Computed values

Q: What does r2SCAN+rVV10 give for amorphous Hf39Zr36La25 oxide (remark: a learned potential made the glass)?
A: The mass per unit volume is 7.23 g/cm3.

Q: What does r²SCAN give for Ru7C (P-6m2)?
A: The theoretical density is 11.84 g/cm3, the E<sub>hull</sub> (compound itself excluded from the hull) is 202 meV atom⁻¹, the E<sub>coh</sub> is 6.26 eV per atom and the total DOS at the Fermi energy is 0.93 per eV per atom.